First-principles data

zinc-blende gallium(III) nitride [F-43m], under biaxial strain of +1.2% in the (110) plane
functional: HSE06
calculated energy band gap: 2.83 eV
experimental value: unstrained GaN (zincblende, F-43m): band gap 3.28 eV (0 K)

monoclinic IrLi2Na3O6 [C2/m]
functional: HSE06
calculated energy band gap: 0.58 eV

Ag5Cu3HP4O16 [C2/c]
functional: HSE06
calculated energy band gap: 2.99 eV

monoclinic Tl6SePo2 [C2/m]
functional: HSE12s
calculated energy band gap: 0.00 eV

orthorhombic GaRhS [Pmn21], uniaxially strained by +1% along [010]
functional: r²SCAN
calculated energy band gap: 0.46 eV

tetragonal In2Ru [P4/mmm]
functional: GAM
calculated energy band gap: 0.00 eV

triclinic C9H18N2O3S [P-1]
functional: HSE06
calculated energy band gap: 5.88 eV

orthorhombic magnesium metasilicate (MgSiO3) [Pbcn]
functional: r²SCAN
calculated energy band gap: 5.54 eV
experimental value: MgSiO3 (enstatite, Pbca): band gap 8.8 eV (300 K, normal-incidence specular reflectance)

CaNbO3 [R3c]
functional: HISS
calculated energy band gap: 0.00 eV

C18H18Cl2N2 [P21/c]
functional: HSE06
calculated energy band gap: 3.46 eV

monoclinic NaSi3BO8 [P21]
functional: r²SCAN+rVV10
calculated energy band gap: 6.08 eV

monoclinic RhLiNaO3 [C2/m]
functional: r²SCAN
calculated energy band gap: 0.00 eV

orthorhombic FeHfAs [Pnma]
functional: r²SCAN
calculated energy band gap: 0.00 eV

cubic InBa2PO6 [Fm-3m], +2.25% biaxial (001) strain at constant perpendicular cell length
functional: HSE06
calculated energy band gap: 1.77 eV

rhombohedral ZnSiF6·6H2O [R-3]
functional: HSE06
calculated energy band gap: 7.40 eV

orthorhombic Rh2Ti [Cmmm]
functional: HISS
calculated energy band gap: 0.00 eV